| compound | symmetry | case | theory | result |
|---|---|---|---|---|
| MgAg$_{2}$ZnAl | P3m1, no. 156 | - | DFT (r2SCAN) | perceptual lightness L* 78; CIELAB red-green coordinate a* -4; yellowness (b*) -5; C*$_{ab}$ 6 |
| BaNi2Ga3 | Cmcm | - | DFT (r2SCAN) | Ni quadrupolar coupling magnitude 5.69 MHz; highest Ni NQR frequency 2.99 MHz |
| BaAsS$_{3}$ | Pna2$_{1}$, no. 33 | - | r²SCAN+rVV10 | volume 26.3 Å³/atom |
| YSc$_{2}$Al$_{9}$H$_{8}$ | Cm, no. 8 | nonmagnetic calculation | DFT (r2SCAN) | volume 13.4 Å³/atom |